First-principles data

Q: What does r²SCAN+U+rVV10 give for KLiFe2Br8 (space group P-3)?
A: The field gradient's asymmetry (Fe) is 0.21.

Q: What does r²SCAN give for Rb₄RuO₄ (space group I4/m, #87)?
A: The largest spin moment within a sphere is 1.00 μB.

Q: What does r²SCAN with spin–orbit coupling give for C₁₁H₁₂Cl₃NO₃ (space group P1̄, #2)?
A: The valence spin splitting is 0.00 meV, the valence spin splitting coefficient α is 0.00 eV Å, the conduction spin splitting is 0.00 meV and the conduction spin splitting coefficient α is 0.00 eV Å.

Q: What does LDA give for AlInAsBi (space group Pmm2, #25)?
A: The lowest optical phonon at the zone centre (negative if imaginary) is 38.82 cm⁻¹.

Task: estimate the HSE result for free holes in zircon-type ErVO₄.
Answer: highest power factor over relaxation time (300 K) 14 ×10¹⁰ W/(m K² s), highest power factor over relaxation time (600 K) 39 ×10¹⁰ W/(m K² s) and highest power factor over relaxation time (900 K) 56 ×10¹⁰ W/(m K² s)

Task: estimate the r²SCAN result for In2VO4(AsO4) (space group Amm2).
Answer: volume 13.3 Å³/atom

Q: What does r²SCAN give for CaB₄O₇ (space group Cmcm, #63) ((001) biaxial strain, ε = +3.6%)?
A: The volume is 8.7 Å³/atom.

Task: estimate the r²SCAN result for CaMo3N5 (space group Pma2) (no spin).
Answer: energy of formation -0.69 eV/atom

Task: estimate the r²SCAN result for Sr₂Cu₃AuAs₄ (space group P4̄m2, #115).
Answer: density 7.37 g/cm³

Q: What does r²SCAN+rVV10 give for BiAlSe (space group P21/m) (at 600 K)?
A: The lattice thermal conductivity within one 100 nm grain (a) is 0.29 W/(m K), the lattice thermal conductivity within one 100 nm grain (b) is 2.4 W/(m K) and the lattice thermal conductivity within one 100 nm grain (c) is 0.73 W/(m K).

Q: What does r²SCAN give for ilmenite-type MgSnO₃ (space group R3̄, #148)?
A: The calculated band gap is 3.50 eV.
In the lab, MgSnO3 (phase not stated) shows an optical gap of 3.38 eV (film, direct allowed, spray-deposited from 1:1 Mg:Sn solution, annealed at 500 C, Tauc plot).

Task: estimate the r²SCAN+rVV10 result for BaCdS₂ (space group Pnma, #62).
Answer: bulk modulus 47 GPa

Task: estimate the r²SCAN result for C14 YRu₂.
Answer: mean Bader charge (Y) 1.61 e and mean Bader charge (Ru) -0.81 e

Task: estimate the r²SCAN+U result for Na₃MoF₆ (space group P2₁/c, #14).
Answer: nearest neighbours (Mo–F) 2.06 Å and nearest neighbours (Na–F) 2.20 Å

Q: What does r²SCAN give for Zr₃Te (space group P4₂/n, #86)?
A: The states at the Fermi level per eV per atom of its element (Zr 4d) is 0.86, the states at the Fermi level per eV per atom of its element (Te 5s) is 0.011 and the states at the Fermi level per eV per atom of its element (Te 5p) is 0.052.

Q: What does HSE06 with spin–orbit coupling give for electron transport in Te (space group R3̄, #148)?
A: The Seebeck coefficient at 900 K (doping 1e+18 per cm³) is -86 μV/K, the Seebeck coefficient at 900 K (doping 1e+19 per cm³) is -455 μV/K, the Seebeck coefficient at 900 K (doping 1e+20 per cm³) is -325 μV/K and the Seebeck coefficient at 900 K (doping 1e+21 per cm³) is -151 μV/K.